| Crystal | Space group | Theory | Result |
|---|---|---|---|
| PrHfF7 | P21 | DFT (r2SCAN) | unit cell volume 302.8 Å³; number of formula units Z 2; volume per atom 16.82 Å³ |
| In3GaAl2N6 | Cm | PET-MAD-S 1.6 (machine-learned potential) | unit cell volume (48 atoms) 621.1 Å³ |
| YAl2 | Fd-3m | DFT (PBE) | conventional cell volume (24 atoms) 489.2 Å³ |
| pyrochlore Lu2V2O7 | Fd-3m | DFT (PBEsol) | conventional cell volume 962.3 Å³; number of formula units Z 8; volume per atom 10.94 Å³ |
| C28H20CuN6O8S2 | P-1 | r2SCAN+rVV10 | unit cell volume 696.8 Å³; number of atoms in the cell 65 |
| Sn7Ge | P-43m | DFT (PBE) | unit cell volume 280.8 Å³; number of formula units Z 1 |
| Cu(OH)F | Pna2_1 | DFT (r2SCAN) | cell volume V 141.8 Å³; number of atoms in the cell 16 |
| PbZrO4 | P2/c | DFT (r2SCAN) | volume of the unit cell 157.9 Å³; number of formula units Z 2 |
| Lu2Sc2Si3 | P-6m2 | PET-OMAD-S (machine-learned potential) | unit cell volume (Z = 1) 172.7 Å³; volume per atom 24.67 Å³ |
| Bi2SnS5 | C2/m | r2SCAN+rVV10 | conventional cell volume (160 atoms) 3957 Å³ |
| ScGa2AlO6 | R3 | DFT (r2SCAN) | unit cell volume (hexagonal axes) 294.1 Å³; number of formula units Z 3 |
| ScZr2Fe3 | P4/mmm | DFT (r2SCAN) | unit cell volume (6 atoms) 98.10 Å³ |
| CsKMnF6 | F-43m | PBE+U | cell volume 668.9 Å³; number of atoms in the cell 36 |
| Zr2CoZn | Amm2 | DFT (r2SCAN) | volume of the unit cell 141.4 Å³; number of atoms in the cell 8 |
| Ba2LaFe3O9 | P-3m1 | r2SCAN+U | volume of the unit cell 183.6 Å³; number of formula units Z 1 |
| Al2S3 | I4_1/amd | r2SCANh | unit-cell volume 1482 Å³; number of atoms in the cell 80 |
| TlSeO2F | P2_1/m | DFT (PBEsol) | cell volume V 190.5 Å³; number of atoms in the cell 10 |
| ThFe2B2 | I4/mmm | DFT (PBEsol) | unit cell volume (10 atoms) 125.6 Å³; volume per atom 12.56 Å³ |
| Rb2Po2O5 | Pba2 | DFT (r2SCAN) | cell volume V 344.9 Å³; number of atoms in the cell 18 |
| Li2TiO3 | Immm | MACE-MPA-0 (machine-learned potential) | unit cell volume 107.0 Å³; number of formula units Z 2 |
| GaAlNP | Pmc2_1 | SevenNet-l3i5 (machine-learned potential) | conventional cell volume 121.7 Å³; number of formula units Z 2 |
| CoFe | C2/m | DFT (PBEsol) | unit-cell volume (Z = 4) 79.86 Å³ |
| Ba4Pb3O10 | I4/mmm | SOGGA | conventional cell volume (34 atoms) 553.4 Å³ |
| LuIn3 | Pm-3m | DFT (PBE) | volume of the unit cell 98.37 Å³; number of formula units Z 1 |
| Nb2VN3 | P6_3/mmc | DFT (r2SCAN) | unit cell volume (24 atoms) 245.5 Å³ |
| Pt4S | P-421c | DFT (r2SCAN) | cell volume V (Z = 2) 153.1 Å³ |
| AuIn4 | Ccce | vdW-DF2 | unit cell volume (Z = 4) 629.3 Å³ |
| SnO | Cmce | vdW-DF3-opt2 | unit-cell volume (Z = 8) 287.4 Å³; volume per atom 17.96 Å³ |
| wurtzite-stannite Ag2HgSnS4 | - | HSE06+D3 | cell volume (Z = 2) 380.3 Å³ |
| WGaCl6 | F-43m | WC | cell volume (Z = 4) 841.7 Å³; volume per atom 26.30 Å³ |
| Y2Co2Ga | Immm | hybrid DFT (HSE06) | conventional cell volume 182.1 Å³; number of formula units Z 2 |
| Ga3Al | Pm-3m | DFT-LDA | unit cell volume 66.55 Å³; number of formula units Z 1 |